First-principles data

## Na₂Ni₂FeO₆ in C2/m
r2SCAN+U results
magnetic moment per formula unit: 0.00 μB

## K2ZnSe2 in Ibam
r²SCAN results
magnetic moment per formula unit: 0.00 μB

## RbBaPaZrO₆ in P4/nmm
r²SCAN results
magnetic moment per formula unit: 0.00 μB

## Ta₂VFe₃ in P6₃/mmc
r²SCAN results
remark: doubtful; other calculations of this phase find no net moment
magnetic moment per formula unit: 5.76 μB